Calculated properties

r2SCAN with HSE06 band edges gives a substitutional barium impurity at the potassium site in potassium hexafluoroarsenate (R-3m) a unpaired electrons (charge +1) of 0.00, a unpaired electrons (charge 0) of 1 and a unpaired electrons (charge -1) of 0.00.
r2SCAN with HSE06 band edges predicts that a substitutional scandium impurity at the hafnium site in monoclinic hafnium oxide (P21/c) has a unpaired electrons (charge +1) of 0.00, a unpaired electrons (charge 0) of 1 and a unpaired electrons (charge -1) of 0.00.